DFT results

orthorhombic nickel hydrogencyanamide [Pnnm, No. 58], for T = 300 K by r2SCAN => frequency below which heat is carried (50%) 75 cm-1, frequency below which heat is carried (90%) 182 cm-1
NaZn(CO3)(OH) [Pc] by HSE06 => theoretical band gap 5.62 eV
orthorhombic intermetallic RhPt₃Al₂ [Pmc2₁, No. 26] by r2SCAN (remark: metallic, and in good metals electrons carry most of the heat) => bulk over shear modulus 3.01, longitudinal sound speed 4.77 km/s, transverse sound speed 2.29 km/s, mean sound speed 2.57 km/s, Debye temperature 315 K, minimum lattice thermal conductivity 0.88 W/(m K)
tetragonal BaAgSF [P4/nmm, No. 129], nickel dopant on a silver site by r2SCAN with HSE06 band edges (remark: further charges may be stable) => transition level below conduction band (+2/+1) 2.34 eV, transition level above valence band (+1/0) 1.24 eV, transition level below conduction band (+1/0) 1.28 eV, transition level above valence band (0/-1) 2.04 eV, transition level below conduction band (0/-1) 0.48 eV
P4/mbm YB₄(110)/Fm3̄m CaF₂(111) Schottky contact by r2SCAN+rVV10 with HSE06 band edges (remark: this method failed a lab check: a barrier's change between two metals on one substrate) => electron barrier 2.91 eV, hole barrier 6.58 eV
tetragonal intermetallic MoRh₅In₄ [P4/mmm, No. 123] by r2SCAN => volume 16.1 Å³ per atom
Fd3̄m TiW(111) [bcc (111)] on top of Fm3̄m CdF₂(111) by r2SCAN+rVV10 (remark: this method failed a lab check: work of separation) => work of separation 2.45 J/m²
CuHg2Be2GaTe6 [P21] by r2SCAN+rVV10 => volume 27.5 Å³ per atom
tetragonal lanthanum zinc silicide La₄Zn₃Si [P4/mmm, No. 123] by r2SCAN => wavelength (dip in reflectance) 700 nm, reflectance (dip in reflectance) 57 %
monoclinic BiSnO₂F [P2₁/m, No. 11] by r2SCAN => field gradient Vzz (F) -3.97 ×10²¹ V/m², field gradient's asymmetry (F) 0.28
rhombohedral lithium scandium telluride LiSc₂Te₄ [R3̄m, No. 166] by r2SCAN+rVV10 => exfoliation energy 22.4 meV/Å², exfoliation energy without the dispersion term 7.6 meV/Å²
Sn₂Te₂Se, bromine dopant on a selenium site in a sheet, sublattice concentration 1/7 by PBEsol => theoretical gap between filled and empty levels 0.000 eV
Sr4CoFeO8 [Cmmm] by r2SCAN+U => energy above hull 0.0 meV/atom, density 5.35 g/cm³
Ca2NiAl3 [R-3m] by r2SCAN => volume 19.4 Å³ per atom
monoclinic gadolinium cobalt oxide GdCo₃O₆ [C2/m, No. 12] by r2SCAN+U => hole mass (at 2° from a) 2.9 m_e, hole mass (along b) 2.9 m_e, hole mass (at 2° from the normal to the ab plane) 2.9 m_e
rhombohedral sodium erbium sulfide NaErS₂ [R3̄m, No. 166], magnesium dopant on an erbium site, at the chemical potential limit most favorable to the defect by r2SCAN with HSE06 band edges => formation energy with Fermi level at valence band top (charge +1) 0.75 eV, formation energy with Fermi level at valence band top (charge 0) 1.00 eV, formation energy with Fermi level at valence band top (charge -1) 1.50 eV
Ca3ZnIn12 [P4/mmm] by r2SCAN => reflectance (450 nm) 82 %, reflectance (550 nm) 85 %, reflectance (633 nm) 86 %, reflectance (650 nm) 85 %
tetragonal Sr₂PtO₂F₂ [I4/mmm, No. 139] by PBEsol => density of states within about 0.2 eV of the Fermi level 0.406 states/eV per atom
AgCuAl2S4 [I-42m], at 600 K by r2SCAN => lattice thermal conductivity 1.6 W/(m K), isotopically pure lattice thermal conductivity 1.6 W/(m K), lattice thermal conductivity in 100 nm grains 1.3 W/(m K), lattice thermal diffusivity 0.79 mm²/s, isochoric heat capacity 2.03 MJ/(m³ K), heat capacity weighted anharmonic linewidth percent of frequency 7.4
orthorhombic selenium [C222₁, No. 20] by HSE06 with spin–orbit coupling => undoped Seebeck coefficient (c, 900 K) -378 μV/K
CdSiAs2 [Pca21] by HSE06 with spin-orbit coupling where it matters, averaged at 300 K, over all directions => mean hole mass in HSE06 0.46 mₑ
tetragonal CuInGeSe₄ [I4̄, No. 82], self-trapped electron polaron by r2SCAN+rVV10 (remark: no self-trapped carrier was found) => trapping energy 0.00 eV
hexagonal titanium tantalum aluminum nitride TiTaAlN [P6̄m2, No. 187] by r2SCAN => volume 13.4 Å³ per atom
trigonal Ca₃Al₃SbSi₂O₁₄ [P321, No. 150] by r2SCAN => strongest Raman line 579 cm-1, strongest Raman line percent of area 29, strongest Raman line efficiency 39 ×10⁻⁹ per cm per sr, total Raman efficiency 140 ×10⁻⁹ per cm per sr, mean electronic permittivity 2.96